DFT results

## CaMg2Pd3 (space group P4/mmm, tetragonal)
hybrid DFT (HSE06) results
atomic volume: 17.8 Å3/atom

## Ga5As4Sb (space group R3m)
hybrid DFT (HSE06) results
atomic volume: 24.1 Å3/atom

## BeGeW2Te6 (space group P-1, triclinic)
r2SCAN+rVV10 results
atomic volume: 27.2 Å3/atom

## V3Cr2Al (space group P4/mmm, tetragonal)
DFT (r2SCAN) results
atomic volume: 12.9 Å3/atom

## ordered InP0.6As0.4 (space group I-4m2, tetragonal)
DFT-PBEsol results
atomic volume: 26.5 Å3/atom

## FeB-type YPt
revPBE+D3 results
atomic volume: 21.2 Å3/atom

## ZnSnAsP (space group P-4), 2 + 2 superlattice
hybrid DFT (HSE06) results
atomic volume: 24.1 Å3/atom

## CoNiAs (space group P-62m)
HSE12s results
remark: doubtful: the run may have ended in a false, metastable or unconverged electronic or spin state
atomic volume: 11.8 Å3/atom

## Fe5Pd6Au (space group Immm, orthorhombic)
DFT (r2SCAN) results
atomic volume: 14.2 Å3/atom

## CsMoF5 (space group C2/c, monoclinic)
r2SCAN+U results
atomic volume: 19.3 Å3/atom

## La8Co3Rh (space group Cm, monoclinic)
DFT (r2SCAN) results
atomic volume: 33.2 Å3/atom

## Ir4Rh5Ni (space group P4/mmm, tetragonal), -0.5% [001] uniaxial strain
DFT-PBEsol results
atomic volume: 13.4 Å3/atom